First-principles data

Within r2SCAN + spin-orbit coupling, electrons in In2MgGeN4 in I-42m is found to have a S at carrier concentration 1e+18 cm⁻³ and T = 600 K of -340 μV/K, a S at carrier concentration 1e+19 cm⁻³ and T = 600 K of -159 μV/K and a S at carrier concentration 1e+20 cm⁻³ and T = 600 K of -50 μV/K.
Within r2SCAN + spin-orbit coupling, holes in Ag2GeSe2S in Cmc21 (remark: The undoped crystal's own electrons and holes change the coefficient by 10 μV/K or more up to 10¹⁸ per cm³ at 600 K and up to 10¹⁹ at 900 K, and the second set's often at heavier doping and lower temperature too. Those values, of which some even have their sign reversed, hang on the gap, and on giving electrons and holes the same relaxation time. r2SCAN usually makes a gap too narrow. HSE06 gives these bands a gap of 1.05 eV) is found to have a S at carrier concentration 1e+18 cm⁻³ and T = 600 K of 368 μV/K, a S at carrier concentration 1e+19 cm⁻³ and T = 600 K of 414 μV/K, a S at carrier concentration 1e+20 cm⁻³ and T = 600 K of 226 μV/K and a S at carrier concentration 1e+21 cm⁻³ and T = 600 K of 103 μV/K.
Within r2SCAN + spin-orbit coupling, holes in WOCl4 in I4 (remark: The holes are so heavy that they may hop rather than move in bands, which the calculation assumes) is found to have a S at carrier concentration 1e+18 cm⁻³ and T = 600 K of 843 μV/K, a S at carrier concentration 1e+19 cm⁻³ and T = 600 K of 644 μV/K, a S at carrier concentration 1e+20 cm⁻³ and T = 600 K of 446 μV/K and a S at carrier concentration 1e+21 cm⁻³ and T = 600 K of 246 μV/K.
Within r2SCAN + spin-orbit coupling, holes in SnBeAg2Te4 in I-42m (remark: The undoped crystal's own electrons and holes change the coefficient by 10 μV/K or more up to 10²⁰ per cm³ at 300 K, up to 10²⁰ at 600 K and up to 10²¹ at 900 K, and the second set's often at heavier doping and lower temperature too. Those values, of which some even have their sign reversed, hang on the overlap, and on giving electrons and holes the same relaxation time. r2SCAN can close a real gap) is found to have a S at carrier concentration 1e+18 cm⁻³ and T = 600 K of -9 μV/K, a S at carrier concentration 1e+19 cm⁻³ and T = 600 K of -5 μV/K, a S at carrier concentration 1e+20 cm⁻³ and T = 600 K of 35 μV/K and a S at carrier concentration 1e+21 cm⁻³ and T = 600 K of 82 μV/K.